crystal & space group & system & theory & remark & result \\
\hline
ordered Hg0.5Zn0.5Se & I-42d, no. 122 & H_i center & DD-RSH-CAM & - & transition level above valence band (+1/0) 1.36 eV; transition level below conduction band (+1/0) 0.00 eV \\
ordered Cd0.5Zn0.5O & Pna2_1, no. 33 & N_O center, on the 4a site, fractional coordinates 0.1, 0.14, 0.41 & DFT-HSE06 & - & transition level above valence band (+1/0) 0.27 eV; transition level below conduction band (+1/0) 1.33 eV; transition level above valence band (0/-1) 1.32 eV; transition level below conduction band (0/-1) 0.28 eV \\
zinc blende BN & - & (V_N + H_i) complex & DFT-r2SCAN & v_N–H_i(-1) can rearrange into a lower defect; v_N–H_i can rearrange into a lower defect & transition level above valence band (0/-1) 4.46 eV \\
indium sulfide InS & R3m, no. 160 & V_In center, on the 3a site, fractional coordinates 0, 0, 0 & r2SCAN+rVV10 with HSE06 band edges & further charges may be stable & transition level above valence band (0/-1) 0.07 eV; transition level below conduction band (0/-1) 1.59 eV \\
B5Bi3O12 & Pnma, no. 62 & Pb_Bi center, direct coordinates 0.04 0.25 0.19, Wyckoff symbol 4c & r2SCAN+rVV10 with HSE06 band edges & further charges may be stable & transition level above valence band (0/-1) 0.90 eV; transition level below conduction band (0/-1) 3.80 eV \\
beta-N4Si3 & - & (B_Si + C_N) complex & PBE0 & - & transition level above valence band (+2/+1) 0.52 eV; transition level above valence band (+1/0) 1.55 eV; transition level above valence band (0/-1) 2.05 eV; transition level above valence band (-1/-2) 3.51 eV \\
ordered Hf0.5Zr0.5O2 & Pc, no. 7 & (Al_Hf + Sc_Hf) complex, ordered mixed crystal & DFT-HSE06 & the host may rearrange around Al_Hf–Sc_Hf(+1); the host may rearrange around Al_Hf–Sc_Hf(0) & transition level above valence band (+1/0) 0.63 eV; transition level below conduction band (+1/0) 4.96 eV \\
ZnIn2TeSe3 & P1 & In vacancy, site 1a at 0.49 0.52 0.0 & DFT-HSE06 & - & transition level above valence band (-2/-3) 1.55 eV; transition level below conduction band (-2/-3) 0.11 eV \\
cubic diamond (C) & - & V_C center & r2SCAN with HSE06 band edges & - & transition level above valence band (+2/+1) 0.41 eV; transition level below conduction band (+2/+1) 4.89 eV; transition level above valence band (+1/0) 1.17 eV; transition level above valence band (0/-1) 2.09 eV; transition level below conduction band (0/-1) 3.22 eV; transition level above valence band (-1/-2) 4.84 eV \\
Zn2OS & I-42d & interstitial O & r2SCAN with HSE06 band edges & - & transition level above valence band (+1/0) 0.65 eV; transition level below conduction band (+1/0) 1.91 eV \\
O4PdS & C2/c, no. 15 & N_O center, 8f site at (0.17, 0.06, 0.79) & r2SCAN with HSE06 band edges & - & transition level above valence band (+1/0) 0.46 eV; transition level below conduction band (+1/0) 2.70 eV; transition level above valence band (0/-1) 2.15 eV; transition level below conduction band (0/-1) 1.00 eV \\
ordered Ga0.5Al0.5P & P-4m2, no. 115 & Ni_Ga center & DFT-HSE06 & - & transition level above valence band (0/-1) 0.67 eV; transition level below conduction band (0/-1) 1.62 eV; transition level above valence band (-1/-2) 1.99 eV; transition level below conduction band (-1/-2) 0.30 eV \\
ordered Mg0.5Cd0.5SiAs2 & I-4, no. 82 & V_As center & DD-RSH-CAM & - & transition level above valence band (0/-1) 0.86 eV; transition level below conduction band (0/-1) 1.08 eV \\
wolframite-type O4ScTa & P2/c, no. 13 & Cl_O center, Wyckoff site 4g, x = 0.24, y = 0.12, z = 0.59 & r2SCAN with HSE06 band edges & further charges may be stable & transition level above valence band (+1/0) 4.63 eV; transition level below conduction band (+1/0) 1.18 eV \\
CdZn3Se4 & P-43m & Se on Zn's site & r2SCAN with HSE06 band edges & further charges may be stable & transition level above valence band (+2/+1) 0.15 eV; transition level below conduction band (+2/+1) 1.95 eV; transition level above valence band (+1/0) 0.56 eV; transition level below conduction band (+1/0) 1.54 eV; transition level above valence band (0/-2) 1.72 eV; transition level below conduction band (0/-2) 0.37 eV \\
benitoite-type BaO9Si4 & - & F_O center, 6k position, fractional coordinates 0.4, 0.26, 0.25 & r2SCAN with HSE06 band edges & - & transition level above valence band (+1/-1) 3.91 eV; transition level below conduction band (+1/-1) 2.28 eV \\